Simulation summary

[DFT-PBEsol] rhombohedral sodium azide, +1% uniaxial deformation along [11-20]: softest optical mode frequency at q = 0 (negative if unstable) = 123.3 cm^-1